Calculated properties

ZnFeSnF6 (C2)
functional: r2SCAN+U shifted to the HSE06 gap
direct absorption edge (α = 1 μm⁻¹): 4.69 eV
calculated E_onset − Eg: 1.31 eV
direct absorption edge (α = 10 μm⁻¹): 4.95 eV
direct-transition absorption coefficient α(589 nm): 0.00 per μm
photovoltaic efficiency limit of a 0.5 μm film from direct optical transitions: 0.1 %

BePtF6 (#148)
functional: DFT-r2SCAN
mn* parallel to the (001) plane: 9.4 m0
electron effective mass along c: 3.3 m0